Computed values

Within r²SCAN, CsZn4Bi3 (P4/mmm, No. 123) is found to have a theoretical electronic band gap of 0.0 eV.
Within DFT-LDA, CoAl3 (P63/mmc, No. 194) (+2.25% strain along the [0001] axis, no transverse cell relaxation) is found to have a theoretical electronic band gap of 0.0 eV.